At the r2SCAN+rVV10 level, I in Immm shows a cohesive energy (E<sub>coh</sub>) of 1.37 eV atom⁻¹, a total density of states (TDOS) at E<sub>F</sub> of 0.47 per eV per atom, a γ<sub>band</sub> of 1.34 ×10⁻⁴ k_B/K per atom, a mass per unit volume of 5.24 g/cm^3 and a ΔE<sub>f</sub> with SOC of 0.067 eV atom⁻¹. Experiment gives I2 (Cmce) a cohesive energy of 213.68 kJ/mol, or 1.1073 eV per atom (298 K). Experiment gives I2 (orthorhombic, Cmce) a density of 4.93 g/cm³ (293 K).
At the r2SCAN+rVV10 level, YSbTe in P4/nmm shows a cohesive energy (E<sub>coh</sub>) of 4.53 eV atom⁻¹, a total density of states (TDOS) at E<sub>F</sub> of 0.17 per eV per atom, a γ<sub>band</sub> of 1.20 mJ/(mol K²), a mass per unit volume of 6.70 g/cm^3 and a ΔE<sub>f</sub> with SOC of -1.311 eV atom⁻¹.
According to r²SCAN, Ti<sub>5</sub>TlSe<sub>8</sub> in C2/m has a cohesive energy (E<sub>coh</sub>) of 4.55 eV atom⁻¹, a total density of states (TDOS) at E<sub>F</sub> of 0.35 per eV per atom, a γ<sub>band</sub> of 11.3 mJ/(mol K²), a mass per unit volume of 5.86 g/cm^3 and a ΔE<sub>f</sub> with SOC of -1.273 eV atom⁻¹.
According to r²SCAN, VAgZn2 in P4/mmm has a cohesive energy (E<sub>coh</sub>) of 2.68 eV atom⁻¹, a total density of states (TDOS) at E<sub>F</sub> of 0.32 per eV per atom, a γ<sub>band</sub> of 3.00 mJ/(mol K²) and a mass per unit volume of 8.12 g/cm^3.